NbW in I41/amd, tetragonal was studied in PBEsol+DMFT, where its Sommerfeld coefficient γ equals 2.964 mJ/(mol K²). Within PBEsol+DMFT, Rh3PtAl4 in Pmmm, orthorhombic (external pressure of 1.5 GPa) is found to have a Sommerfeld coefficient γ of 4.816 mJ/(mol K²). Nb3Cr3C in Fd-3m was studied in PBEsol+DMFT at 600 K with a fixed double counting, where its minimum of the magnetic-ion character at the VBM and at the CBM (DMFT, 0 if gapless or if the gap is set by a wide band) equals 0.00 % and its electronic heat capacity coefficient by DMFT equals 4.62 mJ/(mol K²). Fe5Al4 in I4/mmm, tetragonal was studied in r2SCAN, where its hull distance equals 71 meV/atom, its cohesive energy Ec equals 4.36 eV/atom, its N(EF) equals 0.49 per eV per atom, its Sommerfeld constant without mass enhancement equals 10.35 mJ/(mol K²) and its mass density equals 5.53 g cm⁻³. Co12Ge4C in P4/mmm, tetragonal was studied in r2SCAN, where its hull distance equals 132 meV/atom, its cohesive energy Ec equals 4.61 eV/atom, its N(EF) equals 0.60 per eV per atom, its Sommerfeld constant without mass enhancement equals 24.0 mJ/(mol K²) and its mass density equals 8.84 g cm⁻³. Within r2SCAN, CoRu3Ga4 in P4/mmm, tetragonal is found to have a hull distance of 43 meV/atom, a cohesive energy Ec of 4.66 eV/atom, a N(EF) of 0.75 per eV per atom, a Sommerfeld constant without mass enhancement of 14.08 mJ/(mol K²) and a mass density of 10.17 g cm⁻³. Sr3CuPtO6 in C2/c, monoclinic was studied in r2SCAN, where its vibrational entropy at 50 K equals 18 J/(mol K), its vibrational entropy at 100 K equals 68 J/(mol K), its vibrational entropy at 200 K equals 172 J/(mol K), its vibrational entropy at 298 K equals 255 J/(mol K), its vibrational entropy at 600 K equals 427 J/(mol K) and its vibrational entropy at 1000 K equals 562 J/(mol K). silica (SiO2) in R32, rhombohedral (element: O) was studied in r²SCAN, harmonic, at constant volume, where its r2SCAN harmonic phonon heat capacity at 298 K equals 43.8 J/(mol K). In the lab, SiO2 (amorphous) shows a heat capacity of 45 J/(mol K) (300 K). Within r2SCAN, YAu3 in P63/mmc, hexagonal is found to have a hull distance of 36 meV/atom, a cohesive energy Ec of 4.32 eV/atom, a N(EF) of 0.36 per eV per atom, a Sommerfeld constant without mass enhancement of 3.44 mJ/(mol K²), a mass density of 14.07 g cm⁻³ and a formation enthalpy with spin-orbit coupling of -0.725 eV/atom. C9H9Br2CuN2 in C2/m was studied in r²SCAN+rVV10, where its heat capacity at constant volume (50 K) equals 76 J/(mol K), its heat capacity at constant volume (100 K) equals 124 J/(mol K), its heat capacity at constant volume (200 K) equals 184 J/(mol K), its heat capacity at constant volume (298 K) equals 237 J/(mol K), its heat capacity at constant volume (600 K) equals 366 J/(mol K) and its heat capacity at constant volume (1000 K) equals 453 J/(mol K). Within r2SCAN, Ni2AuSi4 in R-3m, rhombohedral is found to have a hull distance of 2 meV/atom, a cohesive energy Ec of 4.80 eV/atom, a N(EF) of 0.20 per eV per atom, a Sommerfeld constant without mass enhancement of 3.22 mJ/(mol K²), a mass density of 7.23 g cm⁻³ and a formation enthalpy with spin-orbit coupling of -0.324 eV/atom. Within r2SCAN, Ba3Zn9Al2 in Immm is found to have a hull distance of 96 meV/atom, a cohesive energy Ec of 2.07 eV/atom, a N(EF) of 0.41 per eV per atom, a Sommerfeld constant without mass enhancement of 13.4 mJ/(mol K²) and a mass density of 5.46 g cm⁻³. Within r²SCAN+rVV10, harmonic, at constant volume, In5As3Se3 in Pmm2, orthorhombic is found to have a r2SCAN harmonic phonon heat capacity at 298 K of 262 J/(mol K). Within r2SCAN, ZnGaAl2 in P4/mmm, tetragonal is found to have a hull distance of 76 meV/atom, a cohesive energy Ec of 2.80 eV/atom, a N(EF) of 0.33 per eV per atom, a Sommerfeld constant without mass enhancement of 3.08 mJ/(mol K²) and a mass density of 4.96 g cm⁻³. cadmium disulfate (CdS2O7) in P21/c, monoclinic was studied in r2SCAN, where its vibrational entropy at 50 K equals 25 J/(mol K), its vibrational entropy at 100 K equals 67 J/(mol K), its vibrational entropy at 200 K equals 139 J/(mol K), its vibrational entropy at 298 K equals 196 J/(mol K), its vibrational entropy at 600 K equals 328 J/(mol K) and its vibrational entropy at 1000 K equals 442 J/(mol K). ZrNb2C2 in Immm, orthorhombic was studied in r2SCAN, where its vibrational entropy at 50 K equals 4.0 J/(mol K), its vibrational entropy at 100 K equals 21.5 J/(mol K), its vibrational entropy at 200 K equals 61.5 J/(mol K), its vibrational entropy at 298 K equals 95.5 J/(mol K), its vibrational entropy at 600 K equals 170.5 J/(mol K) and its vibrational entropy at 1000 K equals 231.0 J/(mol K). Ca5Al2 in Ibam, orthorhombic was studied in r2SCAN, where its hull distance equals 24 meV/atom, its cohesive energy Ec equals 2.68 eV/atom, its N(EF) equals 0.34 per eV per atom, its Sommerfeld constant without mass enhancement equals 5.60 mJ/(mol K²) and its mass density equals 1.89 g cm⁻³. Cu2Ag6Zn3Si2 in I-43m, cubic was studied in first-order quasi-harmonic phonons in HSE06 (with r²SCAN's k-mesh correction), where its average linear thermal expansion coefficient at room temperature (HSE06) equals 21.7 10⁻⁶/K, its Grüneisen γ (300 K, HSE06) equals 2.34, its HSE06-calculated thermal pressure slope αV·KT at room temperature equals 5.99 MPa/K, its B_Reuss at room temperature from HSE06 equals 85.1 GPa, its specific heat at constant pressure at room temperature calculated with HSE06 equals 326 J/(mol K) and its HSE06 equilibrium volume at room temperature with phonon contributions equals 15.85 Å^3/atom. Within r2SCAN, MnNi3Al4 in P4/mmm, tetragonal is found to have a hull distance of 7 meV/atom, a cohesive energy Ec of 4.53 eV/atom, a N(EF) of 0.43 per eV per atom, a Sommerfeld constant without mass enhancement of 8.08 mJ/(mol K²) and a mass density of 5.75 g cm⁻³. BaMg2Si2 in P21/m, monoclinic was studied in r2SCAN, where its hull distance equals 50 meV/atom, its cohesive energy Ec equals 3.31 eV/atom, its N(EF) equals 0.16 per eV per atom, its Sommerfeld constant without mass enhancement equals 1.90 mJ/(mol K²) and its mass density equals 3.32 g cm⁻³. La2Ni3CuSn4 in P-4m2, tetragonal was studied in r2SCAN, where its hull distance equals 4 meV/atom, its cohesive energy Ec equals 4.44 eV/atom, its N(EF) equals 0.50 per eV per atom, its Sommerfeld constant without mass enhancement equals 11.8 mJ/(mol K²), its mass density equals 8.02 g cm⁻³ and its formation enthalpy with spin-orbit coupling equals -0.566 eV/atom. Within r2SCAN, Gd3NbO7 in Pnma, orthorhombic is found to have a heat capacity at constant volume (50 K) of 44 J/(mol K), a heat capacity at constant volume (100 K) of 103 J/(mol K), a heat capacity at constant volume (200 K) of 183 J/(mol K), a heat capacity at constant volume (298 K) of 221 J/(mol K), a heat capacity at constant volume (600 K) of 258 J/(mol K) and a heat capacity at constant volume (1000 K) of 268 J/(mol K). Within r2SCAN, Ti6RuSi2 in P-62m, hexagonal is found to have a hull distance of 109 meV/atom, a cohesive energy Ec of 5.42 eV/atom, a N(EF) of 0.92 per eV per atom, a Sommerfeld constant without mass enhancement of 19.44 mJ/(mol K²) and a mass density of 5.23 g cm⁻³. Within r²SCAN, harmonic, Mg32Si15C in Im-3m (element: C) is found to have an upper edge divided by lower edge of the lowest-frequency gap in the r2SCAN phonon spectrum (set to 1 without a gap) of 1, a r2SCAN zero-point vibrational energy of 43.4 meV/atom, a DFT (r2SCAN) vibrational entropy at T = 298 K of 1195 J/(mol K), a r2SCAN C-projected mean phonon frequency ⟨ω⟩ of 275 1/cm, a C-sublattice mean force constant at the r2SCAN level of 56 N/m and a r2SCAN rms vibrational amplitude of C per Cartesian direction at 0 K of 0.0741 Å. Within r2SCAN, BaGeV2O8 in P-3, trigonal is found to have a vibrational entropy at 50 K of 23 J/(mol K), a vibrational entropy at 100 K of 70 J/(mol K), a vibrational entropy at 200 K of 164 J/(mol K), a vibrational entropy at 298 K of 242 J/(mol K), a vibrational entropy at 600 K of 415 J/(mol K) and a vibrational entropy at 1000 K of 558 J/(mol K). Hf2V4Cu3C3 in C2/c was studied in r2SCAN, where its hull distance equals 54 meV/atom, its cohesive energy Ec equals 5.97 eV/atom, its N(EF) equals 0.68 per eV per atom, its Sommerfeld constant without mass enhancement equals 19.1 mJ/(mol K²), its mass density equals 8.92 g cm⁻³ and its formation enthalpy with spin-orbit coupling equals -0.474 eV/atom. LiAc3Fe2O9 in P-3m1 was studied in r²SCAN+U, where its hull distance equals 29 meV/atom, its N(EF) equals 0.08 per eV per atom, its Sommerfeld constant without mass enhancement equals 3.0 mJ/(mol K²), its mass density equals 8.62 g cm⁻³ and its formation enthalpy with spin-orbit coupling equals -2.764 eV/atom. Within PBEsol+DMFT, a (110) slab of IrRhAl2 in Fm-3m, cubic (6.3 Å thick film) is found to have a Sommerfeld coefficient γ of 3.520 mJ/(mol K²). PuOsB2 in Pnma, orthorhombic was studied in r2SCAN, where its hull distance equals 0.0 meV/atom, its cohesive energy Ec equals 6.45 eV/atom, its N(EF) equals 0.43 per eV per atom, its Sommerfeld constant without mass enhancement equals 4.04 mJ/(mol K²), its mass density equals 15.11 g cm⁻³ and its formation enthalpy with spin-orbit coupling equals -0.547 eV/atom. Within PBEsol, zinc-blende cadmium telluride (CdTe) is found to have a coefficient of linear expansion at room temperature averaged over the three principal axes of 5.282 10⁻⁶/K, a Grüneisen parameter at room temperature of 0.559, a Cp(300 K) of 48.82 J/(mol K) and a S at 298.15 K of 95.02 J/(mol K). As measured, it has a linear thermal expansion coefficient of 4.9 10⁻⁶/K (300 K), a Grüneisen parameter of -0.85 (zincblende, low-temperature limit, from thermal expansion), a heat capacity of 50 J/(mol K) (zincblende, single crystal, 298 K) and a standard entropy of 100 J/(mol K) (single crystal, 298 K). Pd8CuSb2 in Immm was studied in r2SCAN, where its hull distance equals 15 meV/atom, its cohesive energy Ec equals 4.12 eV/atom, its N(EF) equals 0.31 per eV per atom, its Sommerfeld constant without mass enhancement equals 8.1 mJ/(mol K²), its mass density equals 10.86 g cm⁻³ and its formation enthalpy with spin-orbit coupling equals -0.319 eV/atom. Within r2SCAN, YMg2Ni9 in R-3m, rhombohedral is found to have a vibrational entropy at 50 K of 20 J/(mol K), a vibrational entropy at 100 K of 94 J/(mol K), a vibrational entropy at 200 K of 240 J/(mol K), a vibrational entropy at 298 K of 346 J/(mol K), a vibrational entropy at 600 K of 546 J/(mol K) and a vibrational entropy at 1000 K of 697 J/(mol K).